DFT results

| Compound | Space group | Method | Remark | Magnetic moment per formula unit [μB] |
|---|---|---|---|---|
| MnCdC2O6 | R-3 | r2SCAN+rVV10 | other calculations of this phase find no net moment | 5.0 |